DFT results

monoclinic B2CsF7 in C2
functional: PBE
net magnetic moment per formula unit: 0.00 μB

monoclinic BaO3Sn2 in C2/c
functional: r2SCAN
net magnetic moment per formula unit: 0.00 μB

hexagonal CoSb3V5 in P63/mcm
functional: PBE
remark: another spin order may be lower
net magnetic moment per formula unit: 1.55 μB

tetragonal Co6NiPt in P4/mmm
functional: PW91
remark: another spin order may be lower
net magnetic moment per formula unit: 10.94 μB

orthorhombic Co4CrSi4Ti3 in Pmc21
functional: r2SCAN
net magnetic moment per formula unit: 0.00 μB

monoclinic AsInTe3 in P21/m
functional: r2SCAN
net magnetic moment per formula unit: 0.00 μB

tetragonal Br2Cl4Cs2Ir in I4/mmm
functional: HSE06
remark: another spin order may be lower
net magnetic moment per formula unit: 1.00 μB

trigonal NTa2Zn4 in P3m1
functional: r2SCAN
net magnetic moment per formula unit: 0.00 μB

FePdNi in I4mm
functional: AM05+SOC
net magnetic moment per formula unit: 3.76 μB

LiY2CuSe4 in P3m1
functional: r2SCAN
net magnetic moment per formula unit: 0.00 μB

orthorhombic InK2Li3O4 in Ibam
functional: r2SCAN
net magnetic moment per formula unit: 0.00 μB

trigonal H3NO7P2Ti in P3
functional: r²SCAN+D4
net magnetic moment per formula unit: 0.00 μB